According to r²SCAN, ZrCuSiAs-type LaZnAsO (at 600 K) has a κ-weighted median phonon group velocity for transport along the least conductive direction of 1.8 km s⁻¹ and a median heat-carrier lifetime in the least thermally conductive direction of 20 ps.
At the r2SCAN+rVV10 level, ε-indium monoselenide (at 600 K) shows a κ-weighted median phonon group velocity for transport along the least conductive direction of 0.96 km s⁻¹ and a median heat-carrier lifetime in the least thermally conductive direction of 32 ps.